Calculated properties

LaPtP [P-6m2]
functional: PET-OMAD-S (machine-learned potential)
cell volume per atom: 21 Å³ per atom

PO$_2$ [Cmce, no. 64]
functional: r2SCAN+rVV10
cell volume per atom: 12 Å³ per atom

Zr$_2$TcIn [P4/mmm, no. 123]
functional: r²SCAN
cell volume per atom: 20 Å³ per atom

In$_4$Sn$_4$Bi$_3$Sb [P-43m, no. 215]
functional: PET-OMAD-S (machine-learned potential)
cell volume per atom: 32 Å³ per atom